{"compound": "Hf3Ge3N8", "space_group": "R-3m", "method": "r2SCAN+D3(BJ)", "mean electronic relative permittivity": 7.651, "long-wavelength refractive index (mean over directions)": 2.766}
{"compound": "RbICl", "space_group": "P-1, triclinic", "method": "N12", "mean electronic relative permittivity": 3.072, "long-wavelength refractive index (mean over directions)": 1.753}
{"compound": "CdZnTe2", "space_group": "I-42d, tetragonal", "method": "GGA-PBEsol", "remark": "doubtful", "mean electronic relative permittivity": 9.089, "long-wavelength refractive index (mean over directions)": 3.015}
{"compound": "NaAcPb2Se2S2", "space_group": "Imm2", "method": "GGA-PBEsol", "remark": "doubtful", "mean electronic relative permittivity": 11.99, "long-wavelength refractive index (mean over directions)": 3.463}
{"compound": "Rb2AcBiS4", "space_group": "P2/m, monoclinic", "system": "under 2 GPa", "method": "r²SCAN", "mean electronic relative permittivity": 5.314, "long-wavelength refractive index (mean over directions)": 2.305}
{"compound": "La2InGaO6", "space_group": "R-3", "method": "r2SCAN+D3(BJ)", "mean electronic relative permittivity": 4.581, "long-wavelength refractive index (mean over directions)": 2.140, "birefringence (extraordinary less ordinary index)": -0.090}
{"compound": "SrNiTeO6", "space_group": "P312, trigonal", "system": "biaxially strained by +1.2% in the (0001) plane", "method": "PBEsol+U", "mean electronic relative permittivity": 5.421, "long-wavelength refractive index (mean over directions)": 2.328}
{"compound": "AuAgS4", "space_group": "P2/c, monoclinic", "method": "GGA-PBEsol", "remark": "doubtful", "mean electronic relative permittivity": 15.42, "long-wavelength refractive index (mean over directions)": 3.926}